DFT results

| crystal | case | functional | maximum power factor divided by relaxation time at 300 K [×10¹⁰ W/(m K² s)] | maximum power factor divided by relaxation time at 600 K [×10¹⁰ W/(m K² s)] | maximum power factor divided by relaxation time at 900 K [×10¹⁰ W/(m K² s)] |
|---|---|---|---|---|---|
| hexagonal zirconium monoxide | hole transport | HSE06 + spin-orbit coupling | 4.2 | 13 | 23 |